First-principles data

Formula, Space group, Method, Result
CuPt, P4/mmm, MEAM (force field), unit cell volume (2 atoms) 27.01 Å³; volume per atom 13.50 Å³
Be1 I6 Zn2, C222, r²SCAN+rVV10, unit cell volume (18 atoms) 626.9 Å³
rocksalt HgSe, -, DFT-PBEsol, unit cell volume 183.3 Å³; number of formula units Z 4
PtBr2, C2/m, r²SCAN+rVV10, unit cell volume (Z = 2) 162.2 Å³; volume per atom 27.03 Å³
ScInS3, P21/m, DFT-r2SCAN, unit cell volume 233.1 Å³; number of atoms in the cell 10; volume per atom 23.31 Å³
B1 Na2 Pt2, P4/mbm, DFT-PBEsol, unit cell volume (Z = 2) 159.2 Å³
Ca1 Mn1 O3, R-3, r²SCAN+U, "unit cell volume (hexagonal axes, Z = 6) 345.9 Å³; volume per atom 11.53 Å³"
Ge1 Si4 Sn1, I-4m2, DFT-r2SCAN, unit cell volume (Z = 2) 272.6 Å³; volume per atom 22.71 Å³
CuCl, I-4, r²SCAN+rVV10, unit cell volume 313.9 Å³; number of atoms in the cell 16
Ni3 Pd1 Pt4 Sn4, Cm, DFT-PBEsol, unit cell volume 384.7 Å³; number of atoms in the cell 24; volume per atom 16.03 Å³
Ra3CoO5, I4/mcm, r²SCAN+U, unit cell volume 670.0 Å³; number of atoms in the cell 36
Ac1 Br1 Fe1 O6, P312, DFT-r2SCAN, unit cell volume 123.1 Å³; number of atoms in the cell 9; volume per atom 13.67 Å³
ThO2, Fm-3m, DFT-r2SCAN, unit cell volume (Z = 4) 175.8 Å³
Sr3BiO5, P21/c, DFT-r2SCAN, unit cell volume 1210 Å³; number of formula units Z 8
O4 Ti1 Zr1, P21212, rigid-ion Morse (force field), unit cell volume (12 atoms) 138.2 Å³
Al1 La3 Sn2 Y3 Zn3, Imm2, MACE-MPA-0 (machine-learned potential), unit cell volume 634.6 Å³; number of atoms in the cell 24
Ba6 Cl2 P1 S3, C2/m, r²SCAN+rVV10, unit cell volume (24 atoms) 787.7 Å³
trigonal Te, P3121, DFT (LDA), unit cell volume (3 atoms) 93.78 Å³
wurtzite MgTe, P63mc, DFT-HSE06, unit cell volume (Z = 2) 134.7 Å³
IrCo3Ag, R3m, BEEF-vdW, unit cell volume (hexagonal axes) 202.2 Å³; number of atoms in the cell 15
Al2PAs, Cm, GFN1-xTB (tight binding), unit cell volume 515.2 Å³; number of atoms in the cell 24; volume per atom 21.47 Å³
beta-ZrSi, -, OFR2, unit cell volume (Z = 4) 139.1 Å³
Cu1 La3 S7 Zr1, P63, DFT-HSE06, unit cell volume 575.3 Å³; number of formula units Z 2
As2 Mo1 P2 W1, Cm, PET-OMat-S (machine-learned potential), unit cell volume 191.7 Å³; number of formula units Z 2; volume per atom 15.97 Å³